PdNiSi4 (P4/mmm) was studied in RPA@r²SCAN (remark: doubtful: the cell and its end members may not have kept one structure), where its mixing enthalpy with respect to Fm-3m NiSi2 and Fm-3m PdSi2 equals 7.004 meV per atom.